Calculated properties

hybrid DFT (HSE06) predicts that W3Te4Se2 [P-6m2] has an electronic permittivity of 12.4, a refractive index of 3.52, a birefringence of 1.485, a reflectance below the gap of 0.311 and an electronic polarisability of 42.0 Å³ per formula unit.
r²SCAN+rVV10 gives ZrVAt6 [P-31m] a volume of 40.1 Å³ per atom.
DFT (r2SCAN) gives Cd2SSe [I41/amd, No. 141] a formation energy of -0.70 eV per atom.
DFT (PBEsol) predicts that CsCd4P3 [P4/mmm, No. 123] has a mean electron effective mass of 0.25 electron masses.
r²SCAN shifted to the HSE06 gap + SOC predicts that Na3NpO4(OH)2 [Fdd2, No. 43] has a refractive index at 589 nm (along a) of 1.74, a refractive index at 589 nm (along b) of 1.80 and a refractive index at 589 nm (along c) of 1.86.
HSE06 + SOC predicts that negative charge carriers (e⁻) in BaMgGe [P4/nmm, No. 129] has a Seebeck coefficient at 600 K (doping 1e+18 per cm³) of 25 μV/K, a Seebeck coefficient at 600 K (doping 1e+19 per cm³) of 24 μV/K, a Seebeck coefficient at 600 K (doping 1e+20 per cm³) of 15 μV/K and a Seebeck coefficient at 600 K (doping 1e+21 per cm³) of -34 μV/K.
DFT (r2SCAN) gives Sn3B3O7F [Pna21, No. 33] a volume of 15.8 Å³ per atom.
HSE06 + SOC predicts that negative charge carriers (e⁻) in niobium trisulfide-I [P-1, No. 2] has a highest power factor over relaxation time (300 K) of 8.6 ×10¹⁰ W/(m K² s), a highest power factor over relaxation time (600 K) of 24 ×10¹⁰ W/(m K² s) and a highest power factor over relaxation time (900 K) of 43 ×10¹⁰ W/(m K² s).